{"compound": "AlB2-type TaB2", "space_group": "P6/mmm", "method": "optB86b-vdW", "longitudinal speed of sound [km/s]": 6.83, "transverse speed of sound [km/s]": 4.01, "Debye temperature [K]": 629, "experimental value": "Debye temperature 545 K"}
{"compound": "Tl3NiMn2Cl9", "space_group": "P-3m1", "method": "r2SCAN+U", "band centre from the valence band top (filled shells, Mn 3d) [eV]": -2.41, "electrons per atom (filled shells, Cl 3p)": 5.6, "band centre from the valence band top (filled shells, Cl 3p) [eV]": -1.74}
{"compound": "Ba1 Cu1 Ge2 Ni1", "space_group": "I-4m2, #119", "method": "DFT (r2SCAN)", "interband ε2 (3 eV)": 8.3, "interband ε2 (5 eV)": 7.4}
{"compound": "Ag2 Mg1 Se4 Sn1", "space_group": "P-42m, #111", "method": "PET-MAD-S 1.6 (machine-learned potential)", "volume [Å³/atom]": 27}
{"compound": "In1 Se6 Sr5", "space_group": "C2/m, #12", "method": "hybrid DFT (HSE06)", "calculated band gap [eV]": 0.6}
{"compound": "Au4 In1 Zn3", "space_group": "P4/mmm, #123", "system": "neutral vacancy on the Zn sublattice (site 1 of 3), 32-atom cell", "method": "AM05", "remark": "doubtful", "density of states within about 0.4 eV of the Fermi level [states/eV per atom]": 0.283}
{"compound": "NbP2 (niobium diphosphide)", "space_group": "C2/m, #12", "method": "r2SCAN with spin–orbit coupling", "remark": "The undoped crystal's own electrons and holes change the coefficient by 10 μV/K or more up to 10²⁰ per cm³ at 300 K, up to 10²¹ at 600 K and up to 10²¹ at 900 K, and the second set's often at heavier doping and lower temperature too. Those values, of which some even have their sign reversed, hang on the overlap, and on giving electrons and holes the same relaxation time. r2SCAN can close a real gap. HSE06 gives these bands no gap", "undoped Seebeck coefficient with scattering by density of states (300 K) [μV/K]": -37, "undoped Seebeck coefficient with scattering by density of states (600 K) [μV/K]": -36, "undoped Seebeck coefficient with scattering by density of states (900 K) [μV/K]": -30}
{"compound": "RuSi (ruthenium monosilicide)", "space_group": "C2/m, #12", "method": "DFT (r2SCAN)", "absorption of a small sphere in water (400 to 700 nm) [μm²/μm³]": 10, "absorption of a small sphere in water (700 to 1350 nm) [μm²/μm³]": 6.3}
{"compound": "CoNb2O6 (cobalt niobate)", "space_group": "Pbcn, #60", "method": "r2SCAN+U and HSE06", "highest polar longitudinal frequency [cm-1]": 879}
{"compound": "In1 O20 Ru4 Sr10", "space_group": "I4/m, #87", "method": "DFT (r2SCAN)", "mean Bader charge (Sr) [e]": 1.60, "mean Bader charge (In) [e]": 1.97, "mean Bader charge (Ru) [e]": 1.90, "mean Bader charge (O) [e]": -1.28}
{"compound": "Eu1 Ge2 K1 O6", "space_group": "C2/c, #15", "method": "DFT (r2SCAN)", "magnetisation [T]": 0.47}
{"compound": "Y3AuN", "space_group": "Pm-3m", "method": "DFT (r2SCAN)", "formation energy [eV/atom]": -1.1}
{"compound": "Cu2AuGe", "space_group": "Pnma", "method": "DFT (r2SCAN)", "electrons per atom (filled shells, Cu 3d)": 9.8, "band centre from the Fermi level (filled shells, Cu 3d) [eV]": -3.11, "electrons per atom (filled shells, Au 5d)": 9.6, "band centre from the Fermi level (filled shells, Au 5d) [eV]": -5.23, "electrons per atom (filled shells, Ge 4s)": 1.7, "band centre from the Fermi level (filled shells, Ge 4s) [eV]": -8.71}
{"compound": "Ag1 F6 Li1 Ti1", "space_group": "P321, #150", "method": "DFT (r2SCAN)", "shear modulus [GPa]": 11, "Young's modulus [GPa]": 30}
{"compound": "Cu3 La6 O16 Sr2 Ti1", "space_group": "Cmmm, #65", "method": "DFT (r2SCAN)", "gap slope with pressure [meV/GPa]": -1.0, "calculated gap slope with log volume [eV]": 0.15, "calculated least direct gap slope with log volume [eV]": 0.15, "log moment slope with log volume": 0.29, "hydrostatic bulk modulus [GPa]": 150}
{"compound": "ThTe2", "space_group": "P-3m1", "method": "r2SCAN+rVV10", "shear modulus [GPa]": 12, "Young's modulus [GPa]": 30}